First-principles data

- Cmcm HfSi2(010) on P63mc AlN(11-20): r2SCAN+rVV10 shortest interfacial contact distance 2.14 Å